## Ag2Cu(SeO3)2 (C2/m, no. 12)
r2SCAN+U+rVV10 results
electrons per atom (filled shells, O 2p): 4.9
band centre from the valence band top (filled shells, O 2p): -3.73 eV

## Zr4TaIn3 intermetallic (I4/mmm, no. 139)
DFT (r2SCAN) results
field gradient Vzz (Zr): -5.83 ×10²¹ V/m²
field gradient's asymmetry (Zr): 0.26
quadrupole coupling size (Zr): 24.8 MHz
highest NQR line (Zr): 7.34 MHz
field gradient Vzz (Ta): 11.2 ×10²¹ V/m²
field gradient's asymmetry (Ta): 0.00

## amorphous Ta59La41 oxide
r2SCAN+rVV10 results
remark: a learned potential made the glass
harmonic heat capacity (500 K): 0.350 J/(g K)
harmonic heat capacity (600 K): 0.362 J/(g K)

## MnGa4 intermetallic (Im-3m, no. 229), double counting: fixed, kelvin: 600
r2SCAN+DMFT at 600 K with a fixed double counting results
magnetic ions' share of the states at the poorer edge of the gap by DMFT, taken as 0 if there is no gap or a wide band sets it: 0.00 %